Simulation summary

Crystal & Symmetry & Method & Cell volume V (32 atoms) [Å³] \\
\hline
Na4Pd3RhO8 & C2/m & DFT (r2SCAN) & 378.2 \\